Task: estimate the r2SCAN result for CuAlSTe (Cc, no. 9) (+2% equibiaxial strain in (001)).
Answer: volume 22.8 Å³ per atom